We ran r2SCAN+rVV10 on Ba4In2Te2S5 in P4/mbm, #127 (T = 300 K) and found that its median heat-carrier MFP is 30 nm, its median velocity of the phonons responsible for heat conduction is 1.9 km s⁻¹ and its thermal-conductivity-weighted median phonon lifetime is 14 ps. When Al3BP4 in R3m (on the lattice of Al3BAs4) is calculated with DFT (PBEsol), the calculated band-gap energy is 0.82 eV. When holes in the valence band of TeSeO in P21/m, #11 is calculated with HSE06 + spin-orbit coupling, the peak τ-scaled power factor σS²/τ at 300 K is 6.4 ×10¹⁰ W/(m K² s), the peak τ-scaled power factor σS²/τ at 600 K is 18 ×10¹⁰ W/(m K² s) and the peak τ-scaled power factor σS²/τ at 900 K is 39 ×10¹⁰ W/(m K² s). We ran PBEsol+DMFT at 600 K with a fixed double counting, paramagnetic on Ni2Pd2Au in P4/mmm and found that its energy gap from paramagnetic DMFT is 0.0 eV, its largest instantaneous local magnetic moment along one axis from DMFT is 1.07 μB and its largest long-lived local moment of the paramagnet along a single axis from dynamical mean-field theory is 0.70 μB. When Nb3MoMn8Sn4 in Pm-3m, #221 is calculated with r2SCAN meta-GGA, the magnetic moment per atom is 1.36 μB per atom. When negative charge carriers (e⁻) in Ca2Al2O5 in Fmmm, #69 is calculated with r2SCAN + spin-orbit coupling, the peak τ-scaled power factor σS²/τ at 300 K is 2.8 ×10¹⁰ W/(m K² s), the peak τ-scaled power factor σS²/τ at 600 K is 7.8 ×10¹⁰ W/(m K² s) and the peak τ-scaled power factor σS²/τ at 900 K is 14 ×10¹⁰ W/(m K² s). When tetragonal SnO2 (100) covered by orthorhombic SrCaSi (001) is calculated with r2SCAN+rVV10, the W_sep is 2.40 J m⁻², the shortest film–substrate distance is 1.69 Å and the interface dipole Δ is -3.28 eV. When the (010) surface of Zn2TeS in Cm (ending in Zn2TeS over Zn2TeS, from the bulk band edges) is calculated with HSE06 hybrid DFT, the surface electron affinity χ is 3.58 eV. We ran HSE06 hybrid DFT on AgPa3N4S2 in P-3m1, #164 and found that its calculated minimum direct band gap is 2.69 eV, its calculated band gap with SOC is 2.47 eV, its D_calc is 9.38 g/cm³ and its formation energy ΔEcp relative to the most competing phases is 15 meV atom⁻¹. When Th2OsAg in P21/m, #11 is calculated with r2SCAN meta-GGA, the V/N is 25.4 Å3/atom. We ran r2SCAN meta-GGA on Sr2Pd4Zn3In in P-4m2, #115 and found that its absolute value of eQV_zz/h at the indium nucleus is 48.4 MHz and its max. NQR freq. (In) is 8.07 MHz. We ran r2SCAN+rVV10 on CuIn2Se4 in I-4, #82 and found that its B0 is 39 GPa. We ran HSE06 hybrid DFT on Sr2CoRhO6 in C2/m, #12 and found that its calculated single-spin-channel band gap is 3.23 eV. We ran r2SCAN+rVV10 on orthorhombic AlGaN2 (100) [wurtzite (11-20)] covered by hexagonal Nb2AlC (0001) (remark: this method failed a lab check: work of separation) and found that its W_sep is 3.31 J m⁻². We ran r2SCAN+rVV10 on cubic TaN (100) covered by cubic HfN (100) and found that its W_sep is 3.57 J m⁻², its shortest film–substrate distance is 2.16 Å and its work function of the film minus that of the substrate is -0.901 eV. When ZnIn3SbTe4 in P1, #1 is calculated with DFT-LDA, the calculated band-gap energy is 0.69 eV. When NH4V3O8 in P21/m is calculated with r2SCAN+rVV10, the hole effective mass along b is 6.1 m_0, the effective hole mass parallel to a is 6.3 m_0 and the hole effective mass perpendicular to the ab plane is 41 m_0. We ran DFT-LDA on Mg2HgBN3 in I4/mmm and found that its E_f is -0.73 eV/atom. When amorphous W57Ti35Zn8 is calculated with r2SCAN meta-GGA (remark: a learned potential made the glass; some cells are partly ordered), the harmonic vibrational heat capacity per unit mass at 100 K is 0.127 J g⁻¹ K⁻¹, the harmonic vibrational heat capacity per unit mass at 150 K is 0.159 J g⁻¹ K⁻¹, the harmonic vibrational heat capacity per unit mass at 200 K is 0.173 J g⁻¹ K⁻¹, the harmonic vibrational heat capacity per unit mass at 250 K is 0.181 J g⁻¹ K⁻¹, the harmonic vibrational heat capacity per unit mass at 300 K is 0.186 J g⁻¹ K⁻¹ and the harmonic vibrational heat capacity per unit mass at 400 K is 0.190 J g⁻¹ K⁻¹. When YZrIr4 in F-43m is calculated with r2SCAN meta-GGA, the interband ε2 at 3 eV is 14 and the interband ε2 at 5 eV is 8.4. We ran r2SCAN+rVV10 on amorphous In2O3-SnO2-ZnO (molar ratio 22.7:44.2:33.1) (remark: a learned potential made the glass; this method failed its lab check; its conductivities tend to be low) and found that its Allen-Feldman thermal conductivity at 600 K is 0.921 W/(m K). We ran DFT-LDA on ZrTi6Sn4 in R-3m, #166 (remark: doubtful: it includes the strain energy of another functional's geometry) and found that its E_f is -0.46 eV/atom. We ran HSE06 hybrid DFT on Hf3AlAs in Cmcm, #63 and found that its V/N is 20.9 Å3/atom. We ran MACE-MPA-0 (machine-learned potential) on Ga5NP3As in R3m, #160 and found that its softest optical mode frequency at q = 0 (negative if unstable) is 48.27 1/cm.